DFT (r2SCAN) run on C2 La1 Mn2 (Fddd, No. 70) finished: ε″ (interband, 3 eV) = 11, ε″ (interband, 5 eV) = 9.7
DFT (r2SCAN) run on Ca5 Mg3 (Cmmm, No. 65) finished: ε″ (interband, 0.5 eV) = 99, ε″ (interband, 0.75 eV) = 43, ε″ (interband, 1 eV) = 22, ε″ (interband, 1.25 eV) = 14, ε″ (interband, 1.5 eV) = 8.7, ε″ (interband, 2 eV) = 3.6